DFT results

Compound & Symmetry & Theory & Remark & Result \\
\hline
CuGaTeS & Cc & HSE06 & - & unit-cell volume 366.0 Å³; number of formula units Z 4; volume per atom 22.87 Å³ \\
Mn$_{2}$FePd$_{9}$ & P$\bar{3}$m1 & r2SCAN+rVV10 & - & conventional cell volume 173.6 Å³; number of atoms in the cell 12 \\
4H-SrMnO$_{3}$ & - & PBEsol & not the ground state & unit cell volume 230.7 Å³; number of atoms in the cell 20 \\
NbGeC$_{2}$ & P3m1 & MACE-MPA-0 (machine-learned potential) & - & volume of the conventional unit cell 210.7 Å³; number of atoms in the cell 16 \\
MnCoPt6Pd2Ni2 & Pm & MACE-MPA-0 (machine-learned potential) & - & cell volume V 173.4 Å³; number of atoms in the cell 12 \\
NiSi & Pmmn & r2SCAN & - & volume of the unit cell 45.28 Å³; number of atoms in the cell 4 \\
MgIn2Cl4 & C2/m & rVV10 & - & unit cell volume 368.9 Å³; number of formula units Z 2 \\
Ga$_{3}$AlP$_{4}$ & P$\bar{4}$m2 & GFN1-xTB (tight binding) & - & volume of the unit cell 177.9 Å³; number of formula units Z 1 \\
LiTiCuZn & F$\bar{4}$3m & r2SCAN & - & cell volume V (Z = 4) 220.0 Å³ \\
MgLaCu$_{2}$ & R$\bar{3}$m & MS-B86bl & - & cell volume V (hexagonal axes, 12 atoms) 249.9 Å³ \\
Bi2O2Te & I4/mmm & SevenNet-l3i5 (machine-learned potential) & - & cell volume 208.4 Å³; number of atoms in the cell 10 \\
La$_{3}$P$_{2}$Se & C2/m & PBEsol & - & cell volume V (12 atoms) 322.5 Å³ \\
PbRu$_{2}$SnO$_{6}$ & P4/mmm & LDA & doubtful & cell volume V (10 atoms) 116.7 Å³ \\
NbNiCuAl & I-4m2 & r2SCAN & - & unit-cell volume (Z = 2) 108.2 Å³ \\
1:2 ordered perovskite Ba$_{3}$MgTa$_{2}$O$_{9}$ & - & r2SCAN & - & volume of the unit cell (Z = 1) 205.5 Å³ \\
Nb2AlC MAX phase & P63/mmc & r2SCAN & - & unit cell volume 116.2 Å³; number of atoms in the cell 8 \\